FeOCl-type titanium nitride bromide by r2SCAN+rVV10 => phononic thermal conductivity κ_ph parallel to the crystallographic a axis at 300 K from the BTE at the r2SCAN level 17.57 W/m·K, BTE-calculated b-direction phonon thermal conductivity κ_ph at 300 K in r2SCAN 11.47 W/m·K, c-axis κ_lat at 300 K from first-principles Boltzmann transport (r²SCAN) 1.21 W/m·K, phonon mean free path at 50% cumulative lattice thermal conductivity at 300 K (BTE, r2SCAN) 32.0 nm, mean κ_lat at 300 K with no phonon–isotope scattering (r2SCAN phonon BTE) 10.22 W/m·K, four-phonon contribution to the total scattering rate of heat-carrying phonons at 300 K (BTE, r2SCAN) 13.0 %